monoclinic ordered Hf$_{0.5}$Zr$_{0.5}$Au$_3$ (C2/m); r²SCAN; real part of the relative permittivity at 633 nm: -2.6; imaginary part of the relative permittivity at 633 nm: 13
YGaSn (I41md); r²SCAN; real part of the relative permittivity at 633 nm: -3.8; imaginary part of the relative permittivity at 633 nm: 18
Mg4IrPd3 (P4/mmm); r²SCAN; real part of the relative permittivity at 633 nm: -11; imaginary part of the relative permittivity at 633 nm: 16
BaIn3Sn (Imm2); r²SCAN; real part of the relative permittivity at 633 nm: -0.49; imaginary part of the relative permittivity at 633 nm: 28
tetragonal ScRh$_2$Si (I4/mmm); r²SCAN; real part of the relative permittivity at 633 nm: 8.8; imaginary part of the relative permittivity at 633 nm: 14
hexagonal Ba$_5$Ga$_2$Al$_3$Ge (P-6m2); r²SCAN; real part of the relative permittivity at 633 nm: 3.3; imaginary part of the relative permittivity at 633 nm: 20
hexagonal YNi$_2$Zn (P6$_3$/mmc); r²SCAN; real part of the relative permittivity at 633 nm: -3.1; imaginary part of the relative permittivity at 633 nm: 18
tetragonal CrCuAu$_6$ (P4/mmm); r²SCAN; real part of the relative permittivity at 633 nm: -11; imaginary part of the relative permittivity at 633 nm: 10
tetragonal ScCrRh$_2$ (P4/mmm); r²SCAN; real part of the relative permittivity at 633 nm: -3.1; imaginary part of the relative permittivity at 633 nm: 23
Tl2Ni2O5 (P4/mmm); r2SCAN+U; real part of the relative permittivity at 633 nm: 1.7; imaginary part of the relative permittivity at 633 nm: 4.9
orthorhombic IrCu$_2$Zn$_8$ (Immm); r²SCAN; real part of the relative permittivity at 633 nm: -11; imaginary part of the relative permittivity at 633 nm: 18
rhombohedral Pt$_3$Se$_4$ (R-3m); r2SCAN+rVV10; real part of the relative permittivity at 633 nm: -1.6; imaginary part of the relative permittivity at 633 nm: 25
Pt2CuZn5 (I4/mmm); r²SCAN; real part of the relative permittivity at 633 nm: -21; imaginary part of the relative permittivity at 633 nm: 11
Sr2PtCu (P21/m); r²SCAN; real part of the relative permittivity at 633 nm: -1.6; imaginary part of the relative permittivity at 633 nm: 14
cubic Rh$_5$IrS$_8$ (F-43m); r²SCAN; real part of the relative permittivity at 633 nm: 6.8; imaginary part of the relative permittivity at 633 nm: 19
trigonal BiAlSbO$_6$ (P-31c); r²SCAN; real part of the relative permittivity at 633 nm: 4.0; imaginary part of the relative permittivity at 633 nm: 1.3
orthorhombic CaAgGa$_4$ (Cmcm); r²SCAN; real part of the relative permittivity at 633 nm: -18; imaginary part of the relative permittivity at 633 nm: 28
monoclinic Ca$_8$NiAu$_2$ (C2/m); r²SCAN; real part of the relative permittivity at 633 nm: -9.8; imaginary part of the relative permittivity at 633 nm: 8.7
tetragonal MoNi$_9$In$_2$ (P4/mmm); r²SCAN; real part of the relative permittivity at 633 nm: -7.0; imaginary part of the relative permittivity at 633 nm: 28
orthorhombic Sc$_4$ZrIn (Pmmm); r²SCAN; real part of the relative permittivity at 633 nm: -3.6; imaginary part of the relative permittivity at 633 nm: 18
tetragonal Sc$_2$Ir$_5$InSi$_2$ (P4/mbm); r²SCAN; real part of the relative permittivity at 633 nm: 6.1; imaginary part of the relative permittivity at 633 nm: 13
WRuAl (Cmcm); r²SCAN; real part of the relative permittivity at 633 nm: 14; imaginary part of the relative permittivity at 633 nm: 18
α-SnO (P4/nmm); r2SCAN+rVV10; real part of the relative permittivity at 633 nm: 10; imaginary part of the relative permittivity at 633 nm: 0.00
tetragonal RhCuGa$_4$ (I4$_1$/amd); r²SCAN; real part of the relative permittivity at 633 nm: -11; imaginary part of the relative permittivity at 633 nm: 11